Crystal & Symmetry & Theory & Remark & Result \\
\hline
V6MoCr & Cmmm, No. 65 & r²SCAN & - & total magnetic moment 0.00 μB/formula unit \\
SrNpHfO6 & P-31c, No. 163 & r2SCAN+U & - & total spin moment per formula unit 1.00 μB \\
SrLa2CoO6 & Pna21 & r2SCAN+U & the magnetic order is undecided & net magnetic moment 5.0 μB per formula unit \\
Li2CoSnO4 & I-4m2, No. 119 & r2SCAN+U & - & total magnetic moment 0.00 μB per formula unit \\
6H-Ba4Ta2O9 & P6_3/m, No. 176 & HSE & - & total spin moment 0.00 μB/formula unit \\
V2OSeI2 & P4mm, No. 99 & DFT-LDA & another spin order may be lower & net moment 2.84 μB per formula unit \\
PbTe2F10 & P-4m2, No. 115 & r²SCAN & - & net magnetic moment 0.00 μB/formula unit \\
La6Ni2Bi & Immm, No. 71 & r²SCAN & - & magnetic moment 0.00 μB/formula unit \\
AlMo(BO3)2 & R-3, No. 148 & HSE & - & net moment per formula unit 0.00 μB \\
Sr7Ru6O21 & R3, No. 146 & r²SCAN & - & total spin moment 4.00 μB per formula unit \\
matlockite-type bismuth oxychloride & - & optB86b-vdW & - & net magnetic moment per formula unit 0.00 μB \\
manganese gallium nitride & Pm-3m, No. 221 & DFT-LDA & - & total spin moment 2.91 μB per formula unit \\
AuCoPd2As2 & P-4m2 & r2SCAN+rVV10 & another spin order may be lower & net magnetic moment 1.61 μB/formula unit \\
AlFeCo2 & P4/mmm, No. 123 & GGA-PBEsol & - & net magnetic moment per formula unit 4.8 μB \\
AgCo & R-3m, No. 166 & GGA-PBEsol & another spin order may be lower & net moment 1.71 μB per formula unit \\
MoMn2Ga & Fm-3m, No. 225 & AM05 & - & magnetic moment per formula unit 0.97 μB \\